DFT results

With r2SCAN+rVV10, we obtain for Sc<sub>4</sub>SbTe<sub>3</sub> in P6<sub>3</sub>/mmc a G of 41 GPa and a modulus of elasticity in tension of 103 GPa.
Calculations on V<sub>3</sub>OF<sub>5</sub> in C2/m with r2SCAN+U yield a G of 42.4 GPa, a modulus of elasticity in tension of 115 GPa, a Poisson's ratio of 0.35, a mass density of 4.10 g/cm³, a bulk modulus of elasticity of 126 GPa and a Ranganathan–Ostoja-Starzewski anisotropy index of 3.2.
With r²SCAN, we obtain for Mn<sub>2</sub>CoSi in I4/mmm a G of 102 GPa, a modulus of elasticity in tension of 254 GPa, a Poisson's ratio of 0.24, a mass density of 7.15 g/cm³, a bulk modulus of elasticity of 162 GPa and a Ranganathan–Ostoja-Starzewski anisotropy index of 0.52.
Calculations on K<sub>2</sub>Ru(SO<sub>4</sub>)<sub>2</sub>·6H<sub>2</sub>O in P2<sub>1</sub>/c with r²SCAN yield a G of 11.2 GPa, a modulus of elasticity in tension of 29.9 GPa, a Poisson's ratio of 0.33, a mass density of 2.47 g/cm³, a bulk modulus of elasticity of 29.2 GPa and a Ranganathan–Ostoja-Starzewski anisotropy index of 0.36.
Calculations on NiTiVS<sub>4</sub> in Cm with r²SCAN yield a G of 54.4 GPa, a modulus of elasticity in tension of 133 GPa, a Poisson's ratio of 0.23, a mass density of 4.15 g/cm³, a bulk modulus of elasticity of 81.4 GPa and a Ranganathan–Ostoja-Starzewski anisotropy index of 0.26.
Calculations on CaAgSn in P-6m2 with GGA-PBEsol yield a G of 35 GPa and a modulus of elasticity in tension of 88 GPa.
Calculations on Mn2FeAl in Imm2 with r²SCAN yield a G of 77 GPa and a modulus of elasticity in tension of 186 GPa.
With r²SCAN, we obtain for Ag<sub>7</sub>Hf<sub>6</sub>F<sub>31</sub> in R-3 a G of 28.9 GPa, a modulus of elasticity in tension of 78.6 GPa, a Poisson's ratio of 0.36, a mass density of 7.38 g/cm³, a bulk modulus of elasticity of 90.8 GPa and a Ranganathan–Ostoja-Starzewski anisotropy index of 0.17.